Within optB86b-vdW, sodium hydride (NaH) [Fm3̄m] is found to have a unit-cell volume of 111.4 Å³ and a number of atoms in the cell of 8.

the Ta-V-Co-Ni compound Ta₂VCo₂Ni [C2/m] was studied in r2SCAN, where its cell volume (Z = 2) equals 156.0 Å³.

Within PET-MAD-S 1.6 (machine-learned potential), Ta3VO10 [P-4] is found to have a unit cell volume (Z = 1) of 186.6 Å³ and a volume per atom of 13.33 Å³.

Within HSE06, Ga₅N₃P₂ [R3̄m] is found to have a volume of the unit cell (hexagonal axes, Z = 3) of 360.3 Å³.

Within PBEsol, the Ti-W compound Ti₄W₅ [I4/mmm] is found to have a volume of the unit cell of 284.2 Å³ and a number of atoms in the cell of 18.

Within r2SCAN, the Mg-Ni-Ag compound Mg₄NiAg₃ [P4/mmm] is found to have a conventional cell volume (Z = 1) of 135.5 Å³ and a volume per atom of 16.94 Å³.

Within r2SCAN, Ca2FeGaO5 [Ima2] is found to have a volume of the unit cell (Z = 4) of 441.7 Å³.

Within r2SCAN, Ge₂STe [Cm] is found to have a cell volume of 396.3 Å³ and a number of formula units Z of 4.

Within r2SCAN, the titanium selenide Ti₂Se [P6₃/mmc] is found to have a volume of the conventional unit cell (Z = 2) of 105.2 Å³.

Within PET-OMat-S (machine-learned potential), CoWSi2 [P4/mmm] is found to have a volume of the unit cell of 51.00 Å³ and a number of formula units Z of 1.

the cadmium zinc oxide Cd₂Zn₅O₇ [R3m] was studied in PBEsol, where its cell volume V (hexagonal axes) equals 540.2 Å³, its number of atoms in the cell equals 42 and its volume per atom equals 12.86 Å³.

Within PET-OMAD-S (machine-learned potential), the tantalum tungsten molybdenum silicide TaWMo₂Si₈ [I4̄m2] is found to have a unit cell volume of 325.8 Å³, a number of atoms in the cell of 24 and a volume per atom of 13.58 Å³.